Computed values

MACE-MPA-0 (machine-learned potential) run on ordered Ge0.3Si0.7 (R3m) finished: unit cell volume (hexagonal axes) = 637.2 Å³, number of atoms in the cell = 30
Stillinger-Weber (force field) run on Zn3Cd2S2Se3 (R3m) finished: unit cell volume (hexagonal axes) = 705.7 Å³, number of formula units Z = 3
DFT (PBEsol) run on Cs2Sb (Pnma) (remark: it relaxed far from the starting structure) finished: unit cell volume = 1127 Å³, number of formula units Z = 8
SevenNet-l3i5 (machine-learned potential) run on AlLi5O4 (P2/m) finished: unit cell volume (Z = 1) = 81.09 Å³
MACE-MPA-0 (machine-learned potential) run on ordered Sr0.5Ca0.5Ge2O5 (P1) finished: unit cell volume = 195.1 Å³, number of atoms in the cell = 16
PET-OMat-S (machine-learned potential) run on Ti2NiAg (Fm-3m) finished: unit cell volume (16 atoms) = 249.4 Å³
r2SCAN meta-GGA run on Na3As-type Na3Sb finished: unit cell volume (8 atoms) = 232.2 Å³, volume per atom = 29.03 Å³
r2SCAN meta-GGA run on Sn8Cd3Be4OsP16 (I-4) finished: unit cell volume (64 atoms) = 1420 Å³
r2SCAN meta-GGA run on Sr12GdBi10Cu12ScS36 (Pm) finished: unit cell volume = 1601 Å³, number of formula units Z = 1
PET-OMat-S (machine-learned potential) run on Y2ZrIr3 (P-3m1) finished: unit cell volume (Z = 1) = 116.8 Å³
PBE+U run on GaAlFe4O8 (F-43m) finished: unit cell volume = 594.1 Å³, number of formula units Z = 4
PET-OMat-S (machine-learned potential) run on Ru7Co3 (C2/m) finished: unit cell volume = 256.7 Å³, number of formula units Z = 2
DFT (PBEsol) run on ScRbCs2F6 (Fm-3m) finished: unit cell volume (Z = 4) = 811.5 Å³
DFT (PBE) run on CdNb2 (Fmmm) finished: unit cell volume = 227.9 Å³, number of atoms in the cell = 12, volume per atom = 18.99 Å³
HSE06 hybrid DFT run on Ce2Ho3Pa3O16 (P-4m2) finished: unit cell volume (Z = 1) = 305.3 Å³
r2SCAN meta-GGA run on PdNiSr2Se4 (C2/m) finished: unit cell volume = 406.0 Å³, number of atoms in the cell = 16
r²SCAN+rVV10 run on Hf3SiC (Cmcm) finished: unit cell volume = 325.6 Å³, number of formula units Z = 4
r2SCAN meta-GGA run on GaLiKCsF6 (P4/nmm) finished: unit cell volume (20 atoms) = 288.8 Å³
DFT-LDA run on SnMn2W (Fm-3m) finished: unit cell volume (Z = 4) = 214.5 Å³, volume per atom = 13.41 Å³
r2SCAN meta-GGA run on Zn2Ag5Al (I4/mmm) finished: unit cell volume = 258.6 Å³, number of atoms in the cell = 16
r2SCAN meta-GGA run on antiperovskite Sc3BPb finished: unit cell volume = 101.9 Å³, number of formula units Z = 1, volume per atom = 20.38 Å³
PET-OMAD-S (machine-learned potential) run on TiW (Cmmm) finished: unit cell volume (Z = 2) = 62.50 Å³
vdW-DF-cx run on Zr2Mg2N (P-3m1) finished: unit cell volume = 94.00 Å³, number of formula units Z = 1
DFT (PBEsol) run on Hg2Zn2BeTe5 (P1) finished: unit cell volume = 289.3 Å³, number of formula units Z = 1, volume per atom = 28.93 Å³
r2SCAN meta-GGA run on HfAsSe (Immm) finished: unit cell volume (12 atoms) = 242.2 Å³, volume per atom = 20.18 Å³
Stillinger-Weber (force field) run on ordered CdS0.25Te0.75 (Pm) finished: unit cell volume (8 atoms) = 251.9 Å³
r²SCAN+U run on Fe3O4 (Imma) finished: unit cell volume (28 atoms) = 300.7 Å³
HSEsol run on HgBaS2 (Pmc21) finished: unit cell volume (Z = 4) = 436.3 Å³
r2SCAN meta-GGA run on HfZrCu2 (P4mm) finished: unit cell volume (4 atoms) = 68.00 Å³
rVV10 run on CrSeBr (P3m1) finished: unit cell volume (3 atoms) = 70.70 Å³
r2SCAN meta-GGA run on Pt8Ti (I4/mmm) finished: unit cell volume = 272.8 Å³, number of formula units Z = 2, volume per atom = 15.15 Å³
HSE06 hybrid DFT run on Al4B6O15 (R3) finished: unit cell volume (hexagonal axes) = 737.2 Å³, number of atoms in the cell = 75